BaCuO₃Sr [C2/m], T = 600 K by r2SCAN -> ω at 50% κph accumulation (100 nm grains) 71 cm^-1, ω at 90% κph accumulation (100 nm grains) 274 cm^-1
Ba₂O₆SbYb [Fm-3m], T = 300 K by r2SCAN -> ω at 50% κph accumulation (100 nm grains) 110 cm^-1, ω at 90% κph accumulation (100 nm grains) 195 cm^-1
HfO₄Zn₂ [C2/m], T = 600 K by r2SCAN -> ω at 50% κph accumulation (100 nm grains) 70 cm^-1, ω at 90% κph accumulation (100 nm grains) 247 cm^-1
Co₂O₄Sr [P2₁/m], T = 600 K by r2SCAN+U -> ω at 50% κph accumulation (100 nm grains) 143 cm^-1, ω at 90% κph accumulation (100 nm grains) 354 cm^-1
La₃N₂Sb [Pmmn], T = 600 K by r2SCAN -> ω at 50% κph accumulation (100 nm grains) 65 cm^-1, ω at 90% κph accumulation (100 nm grains) 275 cm^-1
Zn3Se2S [Cc], at 600 K by r2SCAN -> ω at 50% κph accumulation (100 nm grains) 54 cm^-1, ω at 90% κph accumulation (100 nm grains) 120 cm^-1
Ce₃CuGeS₇ [P6₃], T = 300 K by r2SCAN -> ω at 50% κph accumulation (100 nm grains) 42 cm^-1, ω at 90% κph accumulation (100 nm grains) 101 cm^-1
BaF₈O₂V₂ [P-1], T = 600 K by r2SCAN+rVV10 -> ω at 50% κph accumulation (100 nm grains) 52 cm^-1, ω at 90% κph accumulation (100 nm grains) 643 cm^-1
O₃RhTb [Pnma], T = 600 K by r2SCAN -> ω at 50% κph accumulation (100 nm grains) 82 cm^-1, ω at 90% κph accumulation (100 nm grains) 410 cm^-1
AgInMg₂S₄ [Cm], T = 300 K by r2SCAN -> ω at 50% κph accumulation (100 nm grains) 89 cm^-1, ω at 90% κph accumulation (100 nm grains) 216 cm^-1
CO₈Rb₃V [Cm], T = 300 K by r2SCAN -> ω at 50% κph accumulation (100 nm grains) 35 cm^-1, ω at 90% κph accumulation (100 nm grains) 83 cm^-1
CrEuO₆Te [P-31c], T = 600 K by r2SCAN -> ω at 50% κph accumulation (100 nm grains) 80 cm^-1, ω at 90% κph accumulation (100 nm grains) 313 cm^-1